First-principles data

When bismuth niobate (#88) is calculated with r²SCAN+rVV10, the cell volume (24 atoms) is 317.3 Å³ and the volume per atom is 13.22 Å³.
We ran r²SCAN+D3(BJ) on BiSc3S2Te4 (R3m) and found that its unit cell volume (hexagonal axes, 30 atoms) is 845.0 Å³ and its volume per atom is 28.17 Å³.
We ran r²SCAN+rVV10 on TlCd2BaSb3 (#44) and found that its conventional cell volume (28 atoms) is 866.6 Å³.
When nickel gallium sulfide (#164) is calculated with PBE+D3(BJ) (remark: not the ground state), the volume of the conventional unit cell is 135.7 Å³ and the number of atoms in the cell is 7.
When Pd6As2Se11 (#1) is calculated with r²SCAN, the conventional cell volume is 489.6 Å³ and the number of atoms in the cell is 19.
When InSc4YN6 (#8) is calculated with r²SCAN, the unit cell volume (Z = 2) is 291.7 Å³.
We ran r²SCAN on Sn2Ni2La (#139) and found that its volume of the conventional unit cell (Z = 2) is 208.0 Å³.
We ran r²SCAN on HfNbCSn (#186) and found that its unit cell volume is 131.8 Å³, its number of formula units Z is 2 and its volume per atom is 16.48 Å³.
We ran BEEF-vdW on PtTaNbTe6 (Cm) and found that its volume of the unit cell is 522.2 Å³, its number of atoms in the cell is 18 and its volume per atom is 29.01 Å³.
When Pt9MnHf2 (#123) is calculated with BEEF-vdW, the conventional cell volume (12 atoms) is 194.9 Å³.
We ran rVV10 on SnFe3Te2 (#194) and found that its cell volume V (12 atoms) is 258.8 Å³ and its volume per atom is 21.56 Å³.
When Cd3PCl3 (#164) is calculated with r²SCAN+rVV10, the unit cell volume is 358.7 Å³ and the number of formula units Z is 2.
When PtHg2F6 (#148) is calculated with r²SCAN+rVV10, the unit cell volume (hexagonal axes) is 414.7 Å³ and the number of atoms in the cell is 27.
We ran MACE-MPA-0 (machine-learned potential) on NaKAsH (#156) and found that its unit-cell volume (4 atoms) is 100.7 Å³.
When GaCo2Ru (#225) is calculated with HISS, the cell volume V (16 atoms) is 208.6 Å³ and the volume per atom is 13.04 Å³.
We ran r²SCAN+rVV10 on Co5O8 (#216) and found that its volume of the conventional unit cell (Z = 4) is 497.7 Å³.